Sr2AgZn [Amm2], (001) surface by RPA, on RPBE's structures -> adsorption energy of CO in the RPA -0.31 eV